DFT results

Q: What does r2SCAN give for Ta2AgNaO6 (C2/m, no. 12)?
A: The unit cell volume (Z = 4) is 570.4 Å³ and the volume per atom is 14.26 Å³.

Task: estimate the r2SCAN result for TlPtRb (P4/nmm, no. 129).
Answer: unit cell volume 215.7 Å³, number of atoms in the cell 6 and volume per atom 35.95 Å³

Task: estimate the r²SCAN+rVV10 result for YSn2Se4 (Cmcm).
Answer: unit cell volume (Z = 4) 734.7 Å³ and volume per atom 26.24 Å³

Task: estimate the PBEsol result for potassium metaborate (KBO2) (I-42d, no. 122).
Answer: unit cell volume 159.2 Å³ and number of formula units Z 4

Q: What does B3LYP give for In2SrAs2 (P6_3/mmc, no. 194)?
A: The unit cell volume (Z = 2) is 299.4 Å³.

Task: estimate the RPBE result for AgGdGe (P-62m, no. 189).
Answer: unit cell volume (Z = 3) 199.8 Å³

Task: estimate the r2SCAN result for Nb6LaK2Cl18 (R-3, no. 148).
Answer: unit cell volume (hexagonal axes, Z = 3) 1999 Å³

Task: estimate the r²SCAN+rVV10 result for Pt2CsTe3 (R-3m, no. 166).
Answer: unit cell volume (hexagonal axes) 1168 Å³ and number of atoms in the cell 36

Q: What does r2SCAN give for In7NSb6 (R3m, no. 160)?
A: The unit cell volume (hexagonal axes) is 1359 Å³ and the number of formula units Z is 3.

Q: What does BLYP give for YCuTeS (Cm)?
A: The unit cell volume is 419.2 Å³, the number of formula units Z is 4 and the volume per atom is 26.20 Å³.

Q: What does HSE06 give for IrInF6 (R-3, no. 148)?
A: The unit cell volume (hexagonal axes) is 336.8 Å³, the number of atoms in the cell is 24 and the volume per atom is 14.03 Å³.

Q: What does HSEsol give for AuPtCoMn (Pmmm, no. 47) (remark: not the ground state)?
A: The unit cell volume (8 atoms) is 117.7 Å³.

Task: estimate the r2SCAN result for WMgLaNaO6 (R3, no. 146).
Answer: unit cell volume (hexagonal axes, Z = 3) 358.8 Å³

Q: What does r2SCAN give for Bi2SrO6 (P-31m, no. 162)?
A: The unit cell volume is 145.0 Å³, the number of atoms in the cell is 9 and the volume per atom is 16.11 Å³.

Q: What does PET-OMAD-S+D3(BJ) (machine-learned potential) give for AlIrOsZr (F-43m, no. 216)?
A: The unit cell volume (Z = 4) is 239.8 Å³.

Task: estimate the PBE result for gadolinium oxyhydride (GdHO) (Pnma, no. 62).
Answer: unit cell volume (12 atoms) 153.7 Å³

Q: What does r2SCAN give for In4ZrSc5 (P4/mmm, no. 123)?
A: The unit cell volume is 226.4 Å³ and the number of formula units Z is 1.

Task: estimate the r2SCAN result for W5V3 (Im-3m, no. 229).
Answer: unit cell volume (Z = 2) 237.3 Å³

Q: What does r²SCAN+rVV10 give for GaBeSiP3 (Cc, no. 9)?
A: The unit cell volume (Z = 4) is 424.8 Å³.

Q: What does SevenNet-l3i5 (machine-learned potential) give for Sc2AlBi3 (P-6m2)?
A: The unit cell volume (6 atoms) is 168.2 Å³ and the volume per atom is 28.03 Å³.

Task: estimate the PBE result for MoBaO2F (P4/mmm, no. 123).
Answer: unit cell volume (Z = 1) 72.50 Å³

Task: estimate the HSE06 result for Lu2PdAg (P4/mmm).
Answer: unit cell volume (4 atoms) 86.57 Å³

Task: estimate the r2SCAN result for La4Ni3Ag (Pmm2).
Answer: unit cell volume (8 atoms) 193.8 Å³ and volume per atom 24.23 Å³

Task: estimate the PBEsol result for ZnAg2Br4 (Fd-3m, no. 227).
Answer: unit cell volume 1427 Å³ and number of formula units Z 8

Q: What does PBEsol give for SnAgNi2 (Amm2, no. 38)?
A: The unit cell volume (16 atoms) is 228.6 Å³.

Q: What does PBEsol give for Sn2Ge3Te5 (Cm)?
A: The unit cell volume is 561.5 Å³ and the number of atoms in the cell is 20.

Q: What does r2SCAN give for HfCu2S3 (C2/m, no. 12)?
A: The unit cell volume is 446.6 Å³ and the number of formula units Z is 4.

Task: estimate the r2SCAN result for Ru7U4Ge6 (Im-3m, no. 229).
Answer: unit cell volume 579.7 Å³ and number of atoms in the cell 34

Task: estimate the PET-OMAD-S (machine-learned potential) result for Mo4Ta (I4/m, no. 87).
Answer: unit cell volume 157.4 Å³ and number of formula units Z 2

Task: estimate the PET-OMat-S (machine-learned potential) result for CuPb2Tl2O6 (I4/mmm, no. 139).
Answer: unit cell volume (22 atoms) 339.1 Å³

Q: What does MS-PBEl give for Ti5Ru6W (Cmmm, no. 65)?
A: The unit cell volume is 348.2 Å³ and the number of formula units Z is 2.

Q: What does r²SCAN+rVV10 give for PtSbS (P2_13, no. 198)?
A: The unit cell volume is 240.2 Å³ and the number of atoms in the cell is 12.